DFT results

alpha-GaN by r²SCAN → unit cell volume 45.74 Å³, number of formula units Z 2, volume per atom 11.44 Å³
V₃W₄Mo₄ [#12] by r²SCAN → unit cell volume 331.5 Å³, number of atoms in the cell 22
BaCaN₁₂ [#6] by r²SCAN → cell volume V 204.4 Å³, number of atoms in the cell 14
C₈H₈Br₂CdN₂S₂ [#2] by r2SCAN+rVV10 → conventional cell volume 608.1 Å³, number of atoms in the cell 46
Rb₂TiBr₆ [#87] by PET-OMat-S (machine-learned potential) → volume of the conventional unit cell 630.7 Å³, number of formula units Z 2
6H-SiC by GFN1-xTB (tight binding) → cell volume V 135.4 Å³, number of atoms in the cell 12
Sc6As2PS3 [C2/m] by r2SCAN-L → conventional cell volume 450.8 Å³, number of formula units Z 2
Nd₄TaN₅ [#12] by r²SCAN → unit cell volume 305.4 Å³, number of formula units Z 2, volume per atom 15.27 Å³
Sc4Sb3S [Cmmm] by r2SCAN+rVV10 → volume of the unit cell (16 atoms) 372.0 Å³
MnPdHg₈ [#107] by r²SCAN → volume of the unit cell 975.2 Å³, number of formula units Z 4
ThTi₂O₆ [#15] by r²SCAN → volume of the unit cell (36 atoms) 438.1 Å³
gamma-MoC [#187] by GGA-PBEsol → volume of the unit cell (Z = 1) 20.34 Å³, volume per atom 10.17 Å³
CdSO₄ [#63] by PET-OMAD-S (machine-learned potential) → unit cell volume (Z = 4) 317.8 Å³
Ta₂V₂Sn₂C₃ [#12] by r²SCAN → conventional cell volume 245.0 Å³, number of formula units Z 2
GeSb2Se4 [R-3m] by r2SCAN+rVV10 → cell volume V (hexagonal axes, 21 atoms) 538.4 Å³
La2ScMg5 [I4/mmm] by r²SCAN → cell volume (16 atoms) 429.4 Å³
Hf3Co4Ni2Si6 [F222] by SevenNet-0 (machine-learned potential) → cell volume V (Z = 4) 809.2 Å³
Rb₂CsScF₆ [#87] by GGA-PBEsol → volume of the unit cell 404.4 Å³, number of atoms in the cell 20
LaTaO₄ [#65] by SevenNet-l3i5 (machine-learned potential) → cell volume 181.0 Å³, number of atoms in the cell 12
MgTlInCl4 [Cm] by PET-OMat-S (machine-learned potential) → volume of the conventional unit cell 402.0 Å³, number of formula units Z 2
CuPSe₃ [#162] by GGA-PBEsol → conventional cell volume 212.9 Å³, number of formula units Z 2, volume per atom 21.29 Å³
Li2CdI4 [Cmmm] by optB88-vdW → volume of the unit cell 436.9 Å³, number of formula units Z 2
Ba2CaPoO6 [P1] by r2SCANh → unit cell volume 1270 Å³, number of formula units Z 8
CsTlAg2Br4 [I222] by PET-OMat-S (machine-learned potential) → unit cell volume 633.1 Å³, number of atoms in the cell 16
Pd₅ZnP [#123] by r²SCAN → unit cell volume (Z = 1) 103.1 Å³
Ga₃Mo₄Se₁₀S [#150] by r2SCAN+rVV10 → volume of the unit cell (Z = 2) 799.2 Å³, volume per atom 22.20 Å³
LiAlHf₂O₆ [#123] by SevenNet-0 (machine-learned potential) → cell volume V (Z = 1) 131.0 Å³
Tl₂Ra₂Ca₂Cu₃O₁₀ [#44] by r²SCAN → cell volume 554.0 Å³, number of formula units Z 2
Tl₂TiF₆ [#12] by r²SCAN → volume of the unit cell (Z = 2) 316.8 Å³, volume per atom 17.60 Å³
NaMgBN₂ [#119] by WC → unit cell volume (10 atoms) 150.9 Å³
Ba2Fe3O6(O2) [I-42m] by HSE → cell volume V (52 atoms) 968.2 Å³
L12 Ag₃In by GGA-PBEsol → unit cell volume (Z = 1) 70.97 Å³, volume per atom 17.74 Å³